Y<sub>3</sub>Ru<sub>2</sub>Al<sub>9</sub> (No. 71) was studied in r²SCAN, where its stiffness coefficient c<sub>11</sub> equals 216 GPa, its stiffness coefficient c<sub>12</sub> equals 68.8 GPa, its stiffness coefficient c<sub>13</sub> equals 58.3 GPa, its stiffness coefficient c<sub>22</sub> equals 168 GPa, its stiffness coefficient c<sub>23</sub> equals 61.9 GPa and its stiffness coefficient c<sub>33</sub> equals 187 GPa.
Within r2SCAN+U and HSE06, CrHPO3·2H2O (P212121) is found to have a stiffness coefficient c<sub>11</sub> of 66.5 GPa, a stiffness coefficient c<sub>12</sub> of 46.7 GPa, a stiffness coefficient c<sub>13</sub> of 41.2 GPa, a stiffness coefficient c<sub>22</sub> of 78.5 GPa, a stiffness coefficient c<sub>23</sub> of 35.6 GPa and a stiffness coefficient c<sub>33</sub> of 53.0 GPa.
BaIn3Ga (I4mm) was studied in r²SCAN, where its stiffness coefficient c<sub>11</sub> equals 65.6 GPa, its stiffness coefficient c<sub>12</sub> equals 32.6 GPa, its stiffness coefficient c<sub>13</sub> equals 27.4 GPa, its stiffness coefficient c<sub>33</sub> equals 81.3 GPa, its stiffness coefficient c<sub>44</sub> equals 26.9 GPa and its stiffness coefficient c<sub>66</sub> equals 25.7 GPa.
Within r2SCAN+rVV10, BaAl<sub>4</sub>Te<sub>7</sub> (No. 7) is found to have a stiffness coefficient c<sub>44</sub> of 6.6 GPa, a stiffness coefficient c<sub>55</sub> of 16.2 GPa, a stiffness coefficient c<sub>66</sub> of 13.0 GPa, a stiffness coefficient c<sub>15</sub> of 0.2 GPa, a stiffness coefficient c<sub>25</sub> of 0.6 GPa and a stiffness coefficient c<sub>35</sub> of 0.2 GPa.
Ba2Mn3O8 (C2/m) was studied in r2SCAN+U, where its stiffness coefficient c<sub>11</sub> equals 183 GPa, its stiffness coefficient c<sub>12</sub> equals 67.2 GPa, its stiffness coefficient c<sub>13</sub> equals 102 GPa, its stiffness coefficient c<sub>22</sub> equals 195 GPa, its stiffness coefficient c<sub>23</sub> equals 91.7 GPa and its stiffness coefficient c<sub>33</sub> equals 203 GPa.
Within r²SCAN, ordered YSn<sub>0.5</sub>Si<sub>0.5</sub> (No. 11) is found to have a stiffness coefficient c<sub>44</sub> of 80.5 GPa, a stiffness coefficient c<sub>55</sub> of 52.0 GPa, a stiffness coefficient c<sub>66</sub> of 40.5 GPa, a stiffness coefficient c<sub>15</sub> of -15.4 GPa, a stiffness coefficient c<sub>25</sub> of 15.3 GPa and a stiffness coefficient c<sub>35</sub> of 3.5 GPa.
Hf<sub>7</sub>SiO<sub>16</sub> (No. 1) was studied in r²SCAN, where its stiffness coefficient c<sub>24</sub> equals -22.4 GPa, its stiffness coefficient c<sub>25</sub> equals -0.6 GPa, its stiffness coefficient c<sub>26</sub> equals -14.6 GPa, its stiffness coefficient c<sub>34</sub> equals -10.8 GPa, its stiffness coefficient c<sub>35</sub> equals -5.6 GPa and its stiffness coefficient c<sub>36</sub> equals -34.2 GPa.
Within r2SCAN+rVV10, C12H14BiBr5N2 (P21/c) is found to have a stiffness coefficient c<sub>44</sub> of 2.5 GPa, a stiffness coefficient c<sub>55</sub> of 9.4 GPa, a stiffness coefficient c<sub>66</sub> of 2.6 GPa, a stiffness coefficient c<sub>15</sub> of -4.2 GPa, a stiffness coefficient c<sub>25</sub> of -4.7 GPa and a stiffness coefficient c<sub>35</sub> of 0.7 GPa.
TbCoSn<sub>2</sub> (No. 2) was studied in r²SCAN, where its stiffness coefficient c<sub>11</sub> equals 132 GPa, its stiffness coefficient c<sub>12</sub> equals 44.3 GPa, its stiffness coefficient c<sub>13</sub> equals 66.3 GPa, its stiffness coefficient c<sub>22</sub> equals 114 GPa, its stiffness coefficient c<sub>23</sub> equals 56.6 GPa and its stiffness coefficient c<sub>33</sub> equals 153 GPa.
Within r2SCAN+rVV10, Bi<sub>2</sub>CdS<sub>4</sub> (No. 12) is found to have a stiffness coefficient c<sub>46</sub> of -2.4 GPa.
Within r²SCAN, ScZnGe (No. 194) is found to have a stiffness coefficient c<sub>11</sub> of 194 GPa, a stiffness coefficient c<sub>12</sub> of 69.5 GPa, a stiffness coefficient c<sub>13</sub> of 54.0 GPa, a stiffness coefficient c<sub>33</sub> of 104 GPa and a stiffness coefficient c<sub>44</sub> of 68.2 GPa.
Within r²SCAN, Zn2(BO3)(OH) (P21) is found to have a stiffness coefficient c<sub>44</sub> of 33.4 GPa, a stiffness coefficient c<sub>55</sub> of 26.8 GPa, a stiffness coefficient c<sub>66</sub> of 30.9 GPa, a stiffness coefficient c<sub>15</sub> of 12.5 GPa, a stiffness coefficient c<sub>25</sub> of 7.7 GPa and a stiffness coefficient c<sub>35</sub> of 22.9 GPa.
Within r²SCAN, filled skutterudite PrFe<sub>4</sub>As<sub>12</sub> is found to have a stiffness coefficient c<sub>11</sub> of 276 GPa, a stiffness coefficient c<sub>12</sub> of 47.2 GPa and a stiffness coefficient c<sub>44</sub> of 84.2 GPa.
Within r²SCAN, PrScSi (No. 139) is found to have a stiffness coefficient c<sub>11</sub> of 123 GPa, a stiffness coefficient c<sub>12</sub> of 47.0 GPa, a stiffness coefficient c<sub>13</sub> of 36.9 GPa, a stiffness coefficient c<sub>33</sub> of 145 GPa, a stiffness coefficient c<sub>44</sub> of 42.3 GPa and a stiffness coefficient c<sub>66</sub> of 69.4 GPa.
Within r2SCAN+U, La11V12O36 (P1) is found to have a stiffness coefficient c<sub>11</sub> of 298 GPa, a stiffness coefficient c<sub>12</sub> of 116 GPa, a stiffness coefficient c<sub>13</sub> of 114 GPa, a stiffness coefficient c<sub>22</sub> of 297 GPa, a stiffness coefficient c<sub>23</sub> of 125 GPa and a stiffness coefficient c<sub>33</sub> of 286 GPa.
Within r²SCAN, Nb<sub>2</sub>V<sub>2</sub>C<sub>3</sub> (No. 12) is found to have a stiffness coefficient c<sub>44</sub> of 153 GPa, a stiffness coefficient c<sub>55</sub> of 106 GPa, a stiffness coefficient c<sub>66</sub> of 213 GPa, a stiffness coefficient c<sub>15</sub> of 31.8 GPa, a stiffness coefficient c<sub>25</sub> of -26.0 GPa and a stiffness coefficient c<sub>35</sub> of 14.2 GPa.
PdPtIn2 (Fm-3m) was studied in r²SCAN, where its stiffness coefficient c<sub>11</sub> equals 166 GPa, its stiffness coefficient c<sub>12</sub> equals 139 GPa and its stiffness coefficient c<sub>44</sub> equals 54.5 GPa.
Sc<sub>2</sub>RhZn (No. 123) was studied in r²SCAN, where its stiffness coefficient c<sub>11</sub> equals 154 GPa, its stiffness coefficient c<sub>12</sub> equals 88.3 GPa, its stiffness coefficient c<sub>13</sub> equals 87.1 GPa, its stiffness coefficient c<sub>33</sub> equals 135 GPa, its stiffness coefficient c<sub>44</sub> equals 60.6 GPa and its stiffness coefficient c<sub>66</sub> equals 60.5 GPa.
Ti<sub>2</sub>IrSe<sub>6</sub> (No. 12) was studied in r2SCAN+rVV10, where its stiffness coefficient c<sub>46</sub> equals 10.2 GPa.
Within r²SCAN, Bi<sub>6</sub>O<sub>8</sub>S (No. 148) is found to have a stiffness coefficient c<sub>15</sub> of 0.5 GPa.
Within r²SCAN, HfTi<sub>2</sub>Ir (No. 71) is found to have a stiffness coefficient c<sub>11</sub> of 202 GPa, a stiffness coefficient c<sub>12</sub> of 138 GPa, a stiffness coefficient c<sub>13</sub> of 111 GPa, a stiffness coefficient c<sub>22</sub> of 274 GPa, a stiffness coefficient c<sub>23</sub> of 99.0 GPa and a stiffness coefficient c<sub>33</sub> of 246 GPa.
Within r2SCAN+U, KTi2F7 (potassium titanium fluoride) (P2/m) is found to have a stiffness coefficient c<sub>44</sub> of 19.9 GPa, a stiffness coefficient c<sub>55</sub> of 45.8 GPa, a stiffness coefficient c<sub>66</sub> of 24.7 GPa, a stiffness coefficient c<sub>15</sub> of 20.4 GPa, a stiffness coefficient c<sub>25</sub> of -1.0 GPa and a stiffness coefficient c<sub>35</sub> of 22.9 GPa.
Within r²SCAN, TiNiPdAu (No. 119) is found to have a stiffness coefficient c<sub>11</sub> of 239 GPa, a stiffness coefficient c<sub>12</sub> of 185 GPa, a stiffness coefficient c<sub>13</sub> of 151 GPa, a stiffness coefficient c<sub>33</sub> of 281 GPa, a stiffness coefficient c<sub>44</sub> of 94.3 GPa and a stiffness coefficient c<sub>66</sub> of 116 GPa.
YZrCu (No. 63) was studied in r²SCAN, where its stiffness coefficient c<sub>44</sub> equals 42.1 GPa, its stiffness coefficient c<sub>55</sub> equals 37.7 GPa and its stiffness coefficient c<sub>66</sub> equals 37.2 GPa.